Simulation summary

r²SCAN run on SrZn5 in Cmcm, no. 63 finished: reflectance dip wavelength = 660 nm, R at the reflectance dip = 55 %
r2SCAN+rVV10 run on C7H13N3O3 in P-1, no. 2 finished: m*h (14° off [111]) = 8.1 m0, m*h (12° off [10−1]) = 25 m0
PBEsol run on Sc2NiIn (111) in Fm-3m, no. 225, spin-restricted finished: γ_surf = 1.17 J m⁻²
r²SCAN run on Sc3Ir2Si3 in Cmcm, no. 63 finished: volumetric mass density = 7.51 g cm⁻³, formation energy ΔEcp relative to the most competing phases = 40 meV per atom, E_coh = 6.15 eV/atom, DOS at the Fermi level = 0.41 per eV per atom
r2SCAN+rVV10 run on Rb4CdBr6 (10-11) in R-3c, no. 167, half a plane of Cd termination above Br finished: γ_surf = 0.36 J m⁻²
r²SCAN run on VCrC2 in R-3m, no. 166 finished: main component Vzz of the EFG tensor at V = -0.53 ×10²¹ V/m², asymmetry parameter of the electric field gradient at V = 0.58, V quadrupolar coupling constant CQ (absolute value) = 0.672 MHz, highest nuclear quadrupole resonance frequency of vanadium = 0.139 MHz, main component Vzz of the EFG tensor at Cr = -1.89 ×10²¹ V/m², asymmetry parameter of the electric field gradient at Cr = 0.72
PBEsol run on KRbNaBiF6 in F-43m, on the lattice of KRbNaInF6 (remark: without LO-TO splitting) finished: top zone-centre optical mode = 549 cm-1
r²SCAN run on ZnSnP2 in P-4m2, at 300 K finished: median MFP of heat-carrying phonons = 480 nm, median vg (heat carriers) = 2.7 km/s, thermal-conductivity-weighted median phonon lifetime = 170 ps